Q: What does r2SCAN+rVV10 give for C14H15BrN2O2 in C2?
A: The E above hull is 216 meV atom⁻¹, the cohesive energy is 4.86 eV per atom and the theoretical density is 1.64 g/cc.